Simulation summary

rubidium indium bromide (RbInBr2) in Pnma, No. 62 by r²SCAN+rVV10 -> unit cell volume 583.5 Å³, number of formula units Z 4, volume per atom 36.47 Å³
MgRhAu2 in P4/mmm by r²SCAN -> unit cell volume 64.28 Å³, number of formula units Z 1
α-PbO2-type SnO2 in Pbcn, No. 60 by GGA-PBE -> unit cell volume (12 atoms) 148.0 Å³, volume per atom 12.33 Å³
niobium tungsten molybdenum carbide (NbWMoC3) in Amm2, No. 38 by r²SCAN -> unit cell volume (12 atoms) 129.1 Å³, volume per atom 10.76 Å³
Mo2WVS8 in Pmm2 by PBE+D3(BJ) -> unit cell volume 204.1 Å³, number of atoms in the cell 12
HfTa2O6 in I4/mmm by MACE-MPA-0 (machine-learned potential) -> unit cell volume 190.6 Å³, number of formula units Z 2, volume per atom 10.59 Å³
Au4Cu2Zn3 intermetallic in C2/m, No. 12 by r²SCAN -> unit cell volume (18 atoms) 270.2 Å³
copper nickel antimonide (Cu3Ni3Sb2) in Fmmm, No. 69 by SG4 -> unit cell volume 422.0 Å³, number of formula units Z 4
Ta7Mo in R-3m by GGA-PBEsol -> unit cell volume (hexagonal axes) 415.3 Å³, number of atoms in the cell 24
Bi2AsS2 in C2/m, No. 12 by r²SCAN+rVV10 -> unit cell volume 514.4 Å³, number of formula units Z 4, volume per atom 25.72 Å³
TeSeO4 in Cc by r²SCAN+rVV10 -> unit cell volume (Z = 4) 376.6 Å³, volume per atom 15.69 Å³
aluminum nitride (AlN) in F-43m, No. 216 by PBE+D4 -> unit cell volume (8 atoms) 83.30 Å³, volume per atom 10.41 Å³
rubidium tantalum nickel sulfide (Rb2TaNiS4) in Fddd, No. 70 by r²SCAN+rVV10 -> unit cell volume (64 atoms) 1740 Å³
tantalum platinum sulfide (TaPtS4) in P2/m, No. 10 by PBE+D3(BJ) -> unit cell volume 114.6 Å³, number of formula units Z 1
AuInSn in Cm by DFT-LDA -> unit cell volume 136.4 Å³, number of formula units Z 2
cerium copper hafnium nitride (CeCuHf2N4) in Cmcm, No. 63 by GGA-PBEsol -> unit cell volume (32 atoms) 383.0 Å³